{"compound": "AsMn2P", "space_group": "No. 51", "method": "DFT (r2SCAN)", "intraband plasma frequency [eV]": 5.15, "rms Fermi velocity ⟨v_F²⟩^(1/2) [×10⁵ m/s]": 6.21, "ρ_0λ product [×10⁻¹⁶ Ω m²]": 12.2, "minimum plasma energy ħω_p [eV]": 4.89, "largest principal value of ω_p [eV]": 5.61, "electrical resistivity times electron mean free path (ρ·λ) for transport along the best axis [×10⁻¹⁶ Ω m²]": 10.2}
{"compound": "K2LiCdCl5", "space_group": "Cmc21", "method": "r²SCAN+rVV10", "vibrational free energy at 50 K [meV/atom]": 28, "vibrational free energy at 100 K [meV/atom]": 23, "vibrational free energy at 200 K [meV/atom]": 1, "vibrational free energy at 298 K [meV/atom]": -33, "vibrational free energy at 600 K [meV/atom]": -178, "vibrational free energy at 1000 K [meV/atom]": -430}
{"compound": "orthorhombic FeNdO3", "method": "LAK", "remark": "4f levels left out", "theoretical direct gap E_g^dir [eV]": 2.15, "experiment": "optical gap 2.06 eV (orthorhombic)"}
{"compound": "FeRh4AuGa2", "space_group": "P4/mmm", "system": "-1.5% biaxial strain in the (001) plane", "method": "DFT (PBEsol)", "lattice strain perpendicular to the (001) planes [%]": 2.441}
{"compound": "Br2F12Pb7", "space_group": "No. 174", "method": "DFT (r2SCAN)", "theoretical minimum direct band gap with spin-orbit coupling [eV]": 4.10}
{"compound": "La3Mg4", "space_group": "No. 139", "method": "DFT (r2SCAN)", "bulk modulus [GPa]": 32}
{"compound": "Nd2MgTiO6", "space_group": "P21/c", "system": "at 600 K", "method": "DFT (r2SCAN)", "ω at 50% κ_ph accumulation (100 nm grains) [cm⁻¹]": 66, "ω at 90% κ_ph accumulation (100 nm grains) [cm⁻¹]": 304}
{"compound": "Si6AsH3", "space_group": "Cmc21", "method": "HSEsol", "electronic dielectric constant": 8.79, "lowest zone-centre optical mode frequency [cm⁻¹]": 67, "highest zone-centre vibrational frequency including the LO shift [cm⁻¹]": 2271}
{"compound": "BiCl4Tl", "space_group": "No. 15", "method": "DFT (r2SCAN)", "r2SCAN band gap without spin-orbit coupling [eV]": 3.54}
{"compound": "Hf2ZrC2", "space_group": "C2/m", "system": "(10-1) surface", "method": "DFT (r2SCAN)", "E_vac − E_F [eV]": 3.52}
{"compound": "sapphire (Al2O3)", "system": "defect pair of a C-for-Al substitution and a C-for-Al substitution", "method": "hybrid DFT (HSE06)", "remark": "the host may rearrange around C_Al–C_Al(0); C_Al–C_Al(0) may not be converged", "E(2+/0) - E_VBM [eV]": 2.81, "E_CBM - E(2+/0) [eV]": 5.30, "E(0/2−) - E_VBM [eV]": 5.39, "E_CBM - E(0/2−) [eV]": 2.72}
{"compound": "CS2", "space_group": "No. 62", "system": "1 GPa", "method": "r²SCAN+D3(BJ)-ATM", "V/N [A^3/atom]": 23.5}
{"compound": "amorphous Zr0.43Ta0.34Hf0.23O2.17", "method": "r²SCAN+rVV10", "remark": "a learned potential made the glass; this method failed its lab check; its conductivities tend to be low", "AF thermal conductivity at 100 K [W/(m K)]": 0.402, "AF thermal conductivity at 150 K [W/(m K)]": 0.561, "AF thermal conductivity at 200 K [W/(m K)]": 0.680, "AF thermal conductivity at 250 K [W/(m K)]": 0.767, "AF thermal conductivity at 400 K [W/(m K)]": 0.912, "AF thermal conductivity at 500 K [W/(m K)]": 0.958}
{"compound": "Cs2PbS4Zn2", "space_group": "No. 12", "system": "-0.8% isotropic strain within the (001) plane", "method": "r²SCAN-L", "direction-averaged hole mass m_h (harmonic mean) [mₑ]": 1.252, "total energy per atom referenced to zero strain [meV/atom]": 0.829, "half-trace of the in-plane stress tensor (compression negative) [GPa]": -0.510}
{"compound": "AlGaSe3", "space_group": "No. 9", "method": "hybrid DFT (HSE06)", "theoretical band gap E_g [eV]": 2.48}
{"compound": "Pt2S2Se4Ti", "space_group": "No. 164", "system": "Cl-for-Se substitution (site 1 of 2), 1-in-16 replacement", "method": "r²SCAN+D3(BJ)", "substitution energy E_sub [eV]": 0.24}